Simulation summary

Compound; Symmetry; Theory; Volume [Å³ per atom]
Ag16Mg7PdSi8Se32; P-42m; HSEsol; 24.4